DFT results

## SrCa2F6 (#162), +0.8% isotropic strain within the (0001) plane
DFT (r2SCAN) results
remark: without LO-TO splitting
top zone-centre optical mode: 390 cm-1

## PtNi5 (#187)
DFT (PBEsol) results
remark: without LO-TO splitting
top zone-centre optical mode: 295 cm-1

## AlSiTe (#166)
DFT (LDA) results
remark: without LO-TO splitting
top zone-centre optical mode: 486 cm-1

## Sr2TiSnO6 (I4/m)
DFT (PBEsol) results
remark: without LO-TO splitting
top zone-centre optical mode: 785 cm-1

## Ca2TeI2 (#166), using the Sr2TeI2 cell parameters
rVV10 results
remark: without LO-TO splitting
top zone-centre optical mode: 193 cm-1

## MgAu2(SO4)4 (#43)
DFT (r2SCAN) results
remark: without LO-TO splitting
top zone-centre optical mode: 1375 cm-1

## Mn2CoGe (F-43m), -3% biaxial strain in the (001) plane
hybrid DFT (HSE06) results
remark: doubtful: the run may have ended in a false, metastable or unconverged electronic or spin state; without LO-TO splitting
top zone-centre optical mode: 279 cm-1

## Gd2CBr (P63/mmc)
DFT (r2SCAN) results
remark: without LO-TO splitting
top zone-centre optical mode: 385 cm-1